Simulation summary

Calculations on Cs3CdCl5 (space group I4/mcm) with PBE yield a cell volume V (Z = 4) of 1385 Å³. Calculations on Sc5RuAu4 (space group P4/mmm) with SevenNet-l3i5 (machine-learned potential) yield a cell volume V of 192.5 Å³ and a number of formula units Z of 1. Calculations on MnGa2PoO8 (space group Cmmm) with r2SCAN yield a cell volume V (24 atoms) of 255.8 Å³. With PBE, we obtain for ordered In0.5Ga0.25Al0.25As0.5P0.5 (space group Pmm2) a cell volume V (8 atoms) of 199.4 Å³. Calculations on CaGeP (space group P2_1/m) with r2SCAN yield a cell volume V of 301.8 Å³ and a number of atoms in the cell of 12. Calculations on Si3GeS4Se4 (space group P1) with SevenNet-l3i5+D3(BJ) (machine-learned potential) yield a cell volume V of 292.4 Å³ and a number of formula units Z of 1. Calculations on Nd3Cr11B4 (space group Cmmm) with PBE yield a cell volume V of 490.7 Å³ and a number of atoms in the cell of 36. With r2SCAN+U+rVV10, we obtain for MnPaBr6 (space group R-3) a cell volume V (hexagonal axes, 24 atoms) of 743.0 Å³ and a volume per atom of 30.96 Å³. With r2SCAN, we obtain for Y3SbO7 (space group Cmcm) a cell volume V (Z = 4) of 581.2 Å³ and a volume per atom of 13.21 Å³. With r2SCAN+rVV10, we obtain for MgBeTe2 (space group P2/m) a cell volume V (8 atoms) of 196.6 Å³ and a volume per atom of 24.58 Å³. With PBEsol, we obtain for Sc2InGaO6 (space group R3) a cell volume V (hexagonal axes) of 342.8 Å³, a number of formula units Z of 3 and a volume per atom of 11.43 Å³. Calculations on SrCa2Te3 (space group C2/c) with optPBE-vdW yield a cell volume V (Z = 4) of 829.5 Å³ and a volume per atom of 34.56 Å³. With r2SCAN, we obtain for Na2S2O7 (space group C2) a cell volume V of 390.3 Å³ and a number of atoms in the cell of 22. Calculations on XeCl2 (space group I4/mmm) with rVV10 yield a cell volume V of 237.3 Å³ and a number of atoms in the cell of 6. With PBEsol, we obtain for NiAg (space group Cmmm) a cell volume V (Z = 2) of 54.68 Å³ and a volume per atom of 13.67 Å³. With PET-MAD-S 1.6 (machine-learned potential), we obtain for YAlC (space group Cmcm) a cell volume V (Z = 4) of 196.5 Å³.